Simulation summary

formula & symmetry & method & result & measured \\
\hline
F6Mn2Ni & #162 & DFT (PBE) & density 4.20 g/cc; energy relative to competing phases 92 meV per atom; crystal binding energy relative to isolated atoms 4.25 eV atom⁻¹ & - \\
BCo3Y & #221 & DFT (r2SCAN) & density 7.41 g/cc; energy relative to competing phases 149 meV per atom; crystal binding energy relative to isolated atoms 5.06 eV atom⁻¹; DOS at E_F 0.51 per eV per atom & - \\
CrF6KTi & #99 & r²SCAN+U & density 3.05 g/cc; energy relative to competing phases 30 meV per atom & - \\
tetragonal KN3 & I4/mcm & DFT (r2SCAN) & density 2.07 g/cc; energy relative to competing phases -41 meV per atom; crystal binding energy relative to isolated atoms 4.00 eV atom⁻¹ & density 2.04 g/cm³ (body-centred tetragonal) \\
CoF4 (cobalt tetrafluoride) & #217 & DFT (r2SCAN) & density 2.85 g/cc; energy relative to competing phases 48 meV per atom; crystal binding energy relative to isolated atoms 3.41 eV atom⁻¹ & - \\
CuNbPtRu & #99 & DFT (PBEsol) & density 13.03 g/cc; average nearest-neighbor distance ⟨d_NN⟩ 2.637 Å; lattice parameter along the a axis 3.204 Å; lattice parameter c 5.620 Å; average distance from the Cu site to its 12 nearest neighbors 2.762 Å & - \\
AuRbS & #63 & r²SCAN+rVV10 & density 6.04 g/cc; energy relative to competing phases -29 meV per atom; crystal binding energy relative to isolated atoms 3.43 eV atom⁻¹ & - \\
Ag3SiY4 & #123 & DFT (r2SCAN) & density 6.31 g/cc; DOS at E_F 0.479 per eV per atom & - \\
Ba2ScTaS6 & P21/c & DFT (PBE) & density 4.76 g/cc; energy relative to competing phases 18 meV per atom; crystal binding energy relative to isolated atoms 5.15 eV atom⁻¹ & - \\
C2Gd2I & #12 & DFT (r2SCAN) & density 7.25 g/cc; energy relative to competing phases 14 meV per atom; crystal binding energy relative to isolated atoms 5.70 eV atom⁻¹; DOS at E_F 0.26 per eV per atom & - \\
Be2Mg2P2S & #166 & DFT (r2SCAN) & density 2.50 g/cc; energy relative to competing phases 3 meV per atom; crystal binding energy relative to isolated atoms 3.85 eV atom⁻¹ & - \\
Br4Mg2Na3P & #166 & r²SCAN+rVV10 & density 3.08 g/cc; energy relative to competing phases 24 meV per atom; crystal binding energy relative to isolated atoms 3.17 eV atom⁻¹ & - \\